DFT results

formula & space group & method & result \\
\hline
Zn3Ag2Hf & No. 191 & DFT-r2SCAN & unscreened Drude plasma frequency ħω_p 4.64 eV; minimum unscreened ħω_p over polarizations 3.95 eV; lowest volume plasmon energy Ep 10.34 eV; −ε1/ε2 at 633 nm 0.39; αs (opaque sample) 38 %; visible light transmittance of a 10 nm film 29 % \\
CoMn2B2 & No. 65 & DFT-r2SCAN & orbital-resolved DOS at EF for Mn 3d (eV⁻¹ per Mn atom) 0.46; orbital-resolved DOS at EF for Co 3d (eV⁻¹ per Co atom) 0.27; orbital-resolved DOS at EF for B 2p (eV⁻¹ per B atom) 0.17 \\
Na4TcN3 & Cc & DFT-r2SCAN & Bader volume averaged over Na sites 9.6 Å3; Bader volume averaged over Tc sites 23.9 Å3; Bader volume averaged over N sites 22.4 Å3 \\
AuCu3-type Bi3La & - & r²SCAN+rVV10 & principal component of the electric field gradient at the lanthanum site 0.00 ×10²¹ V/m²; principal component of the electric field gradient at the bismuth site 67.0 ×10²¹ V/m²; asymmetry parameter η of the Bi EFG tensor 0.00; Bi NQCC (absolute value) 684 MHz; highest zero-field quadrupole resonance frequency of the Bi nuclei 114 MHz \\